Na6O2Se [Fm-3m, no. 225]
functional: r2SCAN
unit cell volume: 737.3 Å³
number of formula units Z: 4

PbCd2HfO6 [R3, no. 146]
functional: r2SCAN
unit cell volume (hexagonal axes, Z = 3): 407.4 Å³

HfWCSi [R3m, no. 160]
functional: r2SCAN
unit cell volume (hexagonal axes): 170.8 Å³
number of formula units Z: 3

CdRh2O4 [Fd-3m, no. 227]
functional: PBEsol
unit cell volume (Z = 8): 671.5 Å³

Nb12Pt2AgAl [P2/m, no. 10]
functional: LAK
unit cell volume: 294.8 Å³
number of atoms in the cell: 16

CaIn2Se4 [Fddd, no. 70]
functional: HSE06+D3
unit cell volume: 5891 Å³
number of formula units Z: 32

baddeleyite-type TiO2 [P21/c]
functional: r2SCAN
unit cell volume: 116.1 Å³
number of atoms in the cell: 12

LiCdAs [R-3m]
functional: rVV10
unit cell volume (hexagonal axes, Z = 6): 404.5 Å³

YFe2SiP [I4mm, no. 107]
functional: r2SCAN
unit cell volume: 141.3 Å³
number of atoms in the cell: 10

W2V2CN3 [Cmmm, no. 65]
functional: PBEsol
unit cell volume (16 atoms): 150.5 Å³

Co2NiSi6 [Immm, no. 71]
functional: PBE
unit cell volume (Z = 2): 231.9 Å³

Zr4TiN5 [C2/m, no. 12]
functional: SevenNet-0 (machine-learned potential)
unit cell volume: 275.4 Å³
number of formula units Z: 2

GeSnO3 [Pm-3m, no. 221]
functional: PBEsol
unit cell volume: 64.38 Å³
number of formula units Z: 1

HfSnO4 [P-4m2, no. 115]
functional: SevenNet-l3i5 (machine-learned potential)
unit cell volume: 70.11 Å³
number of formula units Z: 1

ZrTa3Ge2 [Fmm2, no. 42]
functional: HISS
unit cell volume (Z = 4): 413.1 Å³

B2Al3As5 [I-4m2, no. 119]
functional: r2SCAN
unit cell volume: 379.5 Å³
number of formula units Z: 2